Calculated properties

GGA-PBEsol run on Ca3AlO [Pm-3m] finished: volume = 21.9 Å3/atom
r²SCAN run on Ti6AgBi [Amm2] (remark: metallic, and in good metals electrons carry most of the heat) finished: B/G ratio = 2.74, P-wave velocity VP = 4.78 km/s, transverse wave speed cT = 2.37 km/s, average sound speed v_avg = 2.66 km/s, θD = 302 K, κph,min = 0.77 W m⁻¹ K⁻¹
r²SCAN run on AgZn2GaO4 [I-42m] finished: √⟨u²⟩ per Cartesian component for Ag at 0 K = 0.050 angstrom, √⟨u²⟩ per Cartesian component for Zn at 0 K = 0.044 angstrom, √⟨u²⟩ per Cartesian component for Ga at 0 K = 0.039 angstrom, √⟨u²⟩ per Cartesian component for O at 0 K = 0.056 angstrom
r²SCAN+rVV10 run on ordered Ba0.5Sr0.5AuAs [P-3m1] finished: imaginary dielectric function ε2 (interband only) at 0.5 eV = 9.6, imaginary dielectric function ε2 (interband only) at 0.75 eV = 11, imaginary dielectric function ε2 (interband only) at 1 eV = 10, imaginary dielectric function ε2 (interband only) at 1.25 eV = 7.0, imaginary dielectric function ε2 (interband only) at 1.5 eV = 6.5, imaginary dielectric function ε2 (interband only) at 2 eV = 12
r²SCAN with HSE06 band edges run on SnS2 [Fd-3m], S-site P, in the growth that favours it most (remark: further charges may be stable) finished: formation energy at the VBM for charge state +2 = 0.02 eV, formation energy at the VBM for charge state +1 = 1.23 eV, formation energy at the VBM for charge state 0 = 1.79 eV, formation energy at the VBM for charge state -1 = 3.01 eV
r²SCAN+rVV10 run on Bi3Sb [Pmm2] finished: intraband plasma frequency = 2.12 eV, rms electron group velocity at EF = 8.59 ×10⁵ m/s, resistivity–mean free path product (ρλ) = 107 ×10⁻¹⁶ Ω m², lowest free-carrier plasma energy = 1.04 eV, ωp,max = 3.32 eV, product of resistivity and electron mean free path along the most favourable axis = 49.8 ×10⁻¹⁶ Ω m²
GGA-PBEsol run on In4BiSb3 [I4mm], at 1 GPa finished: lowest zone-centre optic mode frequency (negative when imaginary) = 33.38 cm^-1
HSE06 with spin–orbit coupling run on Ba3MoO6 [P2_1/c], free holes (remark: The holes are so heavy that they may hop rather than move in bands, which the calculation assumes) finished: Seebeck coefficient S at room temperature and doping concentration 1e+18 cm⁻³ = 749 μV/K, Seebeck coefficient S at room temperature and doping concentration 1e+19 cm⁻³ = 551 μV/K, Seebeck coefficient S at room temperature and doping concentration 1e+20 cm⁻³ = 353 μV/K, Seebeck coefficient S at room temperature and doping concentration 1e+21 cm⁻³ = 160 μV/K
r²SCAN run on ScCoSb [P6_3mc] finished: enthalpy of formation = -0.63 eV/atom
r²SCAN run on Ca2Pt3CuGa4 [P-4m2], Cu-site Ag, 1 in 4 finished: substitutional energy = 0.06 eV
r²SCAN run on ordered Cd0.2Zn0.8Se0.8Te0.2 [Imm2], at 1.5 GPa finished: lowest zone-centre optic mode frequency (negative when imaginary) = 33.99 cm^-1
r²SCAN run on Ag5Al2 [P-1] finished: Ag 4d projected DOS at the Fermi level (states/eV per Ag atom) = 0.045, Al 3p projected DOS at the Fermi level (states/eV per Al atom) = 0.40
r²SCAN+rVV10 shifted to the HSE06 gap run on CaGa2Te4 [I422] finished: static index of refraction (electronic only) = 3.01, optical dielectric constant = 9.07, refractive index at 589 nm = 3.66, double refraction at long wavelengths = 0.356, Δn(589 nm) = 0.433, direct absorption onset at α = 1 μm⁻¹ = 2.08 eV
optB86b-vdW run on ordered Sr0.5Ca0.5Br [R-3m], +1.5% uniaxial strain along [1-100] finished: computed bandgap energy = 0.00 eV
GGA-PBEsol run on Sr2ScO4 [I4/mmm] finished: bulk modulus B = 109 GPa
AM05 run on Co3CuInSb [P3m1] finished: computed bandgap energy = 0.00 eV
r²SCAN run on Cu3Si [Pmma], no spin finished: crystallographic density Dx = 7.75 g/cm^3, cohesive energy per atom = 4.08 eV/atom, electronic DOS g(EF) = 0.222 per eV per atom
r²SCAN run on α-PbO2-type GeO2 finished: enthalpy of formation = -1.77 eV/atom [lab value: GeO2 (hexagonal, P3121): formation enthalpy = -551 kJ/mol, or -1.904 eV/atom (298 K)]
HSE06 (on a learned potential's structures, which DFT didn't relax again where its forces were small, with any size correction from that potential's own relaxations, and in HSE06's lattice) run on Bi2O2S [Pnnm] finished: Em(V_O) along the lowest-barrier path (HSE06) = 0.42 eV
HSE06 with spin–orbit coupling run on ZnIn2Te4 [P-42m], free holes finished: peak relaxation-time-normalized power factor at room temperature = 5.8 ×10¹⁰ W/(m K² s), peak relaxation-time-normalized power factor at 600 K = 21 ×10¹⁰ W/(m K² s), peak relaxation-time-normalized power factor at 900 K = 41 ×10¹⁰ W/(m K² s)
r²SCAN run on ordered CaHf0.5Ti0.5As2 [P2/m] finished: magnitude of e²qQ/h at the Ti site = 7.48 MHz, highest-frequency Ti NQR line = 1.60 MHz
r²SCAN+U run on LiV2O5 [Pmn21] finished: bulk modulus B = 62 GPa
r²SCAN+U+rVV10 run on TiBr2F [Immm] finished: largest sphere-integrated spin magnetic moment = 0.67 μB
r²SCAN run on SrZn2In2 [I4/mmm] finished: mean Sr Bader volume = 20.4 Å3, mean Zn Bader volume = 21.9 Å3, mean In Bader volume = 26.8 Å3
HSE run on spinel Ge3N4, Ge-site Sb, site 16d at 0.5 0.5 0.5 finished: (0/+1) thermodynamic transition level above the valence band edge = 3.41 eV, (0/+1) thermodynamic transition level below the conduction band edge = 0.03 eV
r²SCAN+rVV10 run on C4H4O4 [P2_1/c] finished: E(VB) − E(VB−1) = 0.00 eV
r²SCAN+D4 run on LaGaAl3 [I4mm], neutral vacancy on the Al sublattice (4-fold site), 45-atom cell finished: electronic density of states near the Fermi level (within about 0.4 eV) = 0.444 states/eV per atom
r²SCAN run on tantalum contact to germanium (100) finished: interfacial energy γ = 0.639 J m⁻²
r²SCAN+rVV10 run on Sb47Ge15Te38 glass (remark: a learned potential made the glass) finished: cv (harmonic, 100 K) = 0.175 kJ/(kg K), cv (harmonic, 150 K) = 0.194 kJ/(kg K), cv (harmonic, 200 K) = 0.202 kJ/(kg K), cv (harmonic, 250 K) = 0.206 kJ/(kg K), cv (harmonic, 300 K) = 0.209 kJ/(kg K), cv (harmonic, 400 K) = 0.211 kJ/(kg K)
r²SCAN run on CaMgAuAl [Cmc2_1] finished: intensity reflection coefficient at 450 nm = 58 %, intensity reflection coefficient at 550 nm = 53 %, intensity reflection coefficient at 633 nm = 51 %, intensity reflection coefficient at 650 nm = 51 %
r²SCAN+rVV10 run on CuZn3 [P6_3/mmc] finished: DFT (r2SCAN+rVV10) work of adhesion to the zinc (0001) surface = 1.82 J m⁻², interface energy with Zn(0001) (r2SCAN+rVV10) = 0.03 J m⁻², r2SCAN+rVV10 wetting ratio with Zn(0001) = 1.532
r²SCAN with spin–orbit coupling run on HfSiO4 [I41/amd], electrons finished: Seebeck coefficient S at T = 900 K and doping concentration 1e+18 cm⁻³ = -853 μV/K, Seebeck coefficient S at T = 900 K and doping concentration 1e+19 cm⁻³ = -655 μV/K, Seebeck coefficient S at T = 900 K and doping concentration 1e+20 cm⁻³ = -456 μV/K, Seebeck coefficient S at T = 900 K and doping concentration 1e+21 cm⁻³ = -257 μV/K